Simulation summary

Within GGA-PBEsol, Ag2CuGeS4 [I-4, tetragonal] is found to have an average DOS within approximately ±0.2 eV of the Fermi level of 0.672 states/eV per atom, a G_VRH of 18.73 GPa, an E_VRH of 51.92 GPa, a c11 of 92.24 GPa, a c12 of 73.84 GPa and a c13 of 66.99 GPa.
Y3SbS2 [Immm, orthorhombic] was studied in GGA-PBEsol, where its average DOS within approximately ±0.2 eV of the Fermi level equals 0.395 states/eV per atom, its G_VRH equals 46.58 GPa, its E_VRH equals 118.2 GPa, its Poisson's ratio (Hill) equals 0.269, its polycrystalline P-wave velocity equals 5.216 km s⁻¹ and its v_t (polycrystal) equals 2.933 km s⁻¹.